DFT (r2SCAN) run on Au3Cu2 [I4/mmm, no. 139] finished: conventional cell volume = 151.5 Å³, number of formula units Z = 2
r2SCAN0 run on chalcopyrite AgInSe2 [I-42d] finished: unit cell volume (16 atoms) = 445.1 Å³
r2SCAN+rVV10 run on Tl2In2SiSe6 [I4/mcm] finished: cell volume V (Z = 4) = 1263 Å³
DFT (r2SCAN) run on Ti4Fe3Pd4Sn4 [P-43m] finished: conventional cell volume = 247.7 Å³, number of atoms in the cell = 15, volume per atom = 16.51 Å³
DFT (r2SCAN) run on Ba6InSn2 [Immm, no. 71] finished: unit cell volume = 1685 Å³, number of formula units Z = 4, volume per atom = 46.81 Å³
DFT (r2SCAN) run on Ni3Sn [I4/mmm, no. 139] finished: cell volume V (Z = 2) = 100.5 Å³
DFT (PBE) run on Au2ScGaS4 [P-3m1, no. 164] finished: conventional cell volume (Z = 1) = 176.1 Å³, volume per atom = 22.01 Å³
DFT (PBEsol) run on AlCu [R-3m, no. 166] finished: unit cell volume (hexagonal axes, Z = 3) = 79.94 Å³
GFN1-xTB (tight binding) run on ordered GaP0.5As0.25Sb0.25 [Cm, no. 8] finished: cell volume V = 388.8 Å³, number of atoms in the cell = 16, volume per atom = 24.30 Å³
r2SCAN+U run on PtVCl6 [R-3, no. 148] finished: cell volume (hexagonal axes) = 511.4 Å³, number of formula units Z = 3
PET-OMat-S+D3(BJ) (machine-learned potential) run on ZrSn2S3Se3 [P3m1, no. 156] finished: conventional cell volume = 216.3 Å³, number of atoms in the cell = 9, volume per atom = 24.03 Å³
DFT (r2SCAN) run on Li4SrN2 [I4_1/amd, no. 141] finished: conventional cell volume = 388.4 Å³, number of formula units Z = 4, volume per atom = 13.87 Å³
DFT (r2SCAN) run on Ba3IF5 [P4/nmm] finished: unit cell volume = 421.0 Å³, number of formula units Z = 2
PET-MAD-S 1.6 (machine-learned potential) run on TiSiC2 [P6_3mc, no. 186] finished: unit cell volume = 93.53 Å³, number of formula units Z = 2
DFT (r2SCAN) run on ReSi [P4/nmm] finished: cell volume V (Z = 2) = 53.44 Å³
DFT-LDA run on Rh2CuAl2 [P3m1, no. 156] finished: unit cell volume (5 atoms) = 72.25 Å³, volume per atom = 14.45 Å³
r2SCAN+rVV10 run on TiTa3Tc [I4mm, no. 107] finished: unit cell volume = 167.8 Å³, number of atoms in the cell = 10
DFT (r2SCAN) run on Ba2MnS4 [Fmmm, no. 69] (remark: not the ground state) finished: volume of the conventional unit cell = 693.0 Å³, number of formula units Z = 4
DFT (r2SCAN) run on MgGa2GeN4 [Pnma, no. 62] finished: unit cell volume = 374.4 Å³, number of atoms in the cell = 32
DFT (r2SCAN) run on rubidium tungstate (Rb2WO4) [Cmcm, no. 63] finished: cell volume V = 612.6 Å³, number of atoms in the cell = 28
DFT (r2SCAN) run on rocksalt vanadium monocarbide [Fm-3m, no. 225] finished: volume of the conventional unit cell (Z = 4) = 71.20 Å³
DFT (r2SCAN) run on Cs2HgZrF6 [Fm-3m, no. 225] finished: cell volume V (40 atoms) = 974.0 Å³
PBE+D3(BJ) run on H2CuSO5 [P-1, no. 2] finished: unit cell volume = 179.5 Å³, number of formula units Z = 2
r2SCAN+rVV10 run on Cd2SbI [I-42d, no. 122] finished: unit cell volume (Z = 4) = 593.6 Å³, volume per atom = 37.10 Å³